DFT results

| crystal | space group | functional | result |
|---|---|---|---|
| ZrPdCu | No. 107 | r²SCAN | EFG Vzz (Zr) 0.49 ×10²¹ V/m²; EFG asymmetry parameter η at the Zr site 0.00; magnitude of the Zr quadrupole coupling constant 2.11 MHz; highest nuclear quadrupole resonance frequency of zirconium 0.632 MHz; EFG Vzz (Pd) -4.23 ×10²¹ V/m²; EFG asymmetry parameter η at the Pd site 0.00 |
| Y2FeRh2Ir2B4 | Fmmm | r²SCAN | EFG Vzz (B) 1.03 ×10²¹ V/m²; EFG asymmetry parameter η at the B site 0.83; magnitude of the B quadrupole coupling constant 1.01 MHz; highest nuclear quadrupole resonance frequency of boron 0.561 MHz |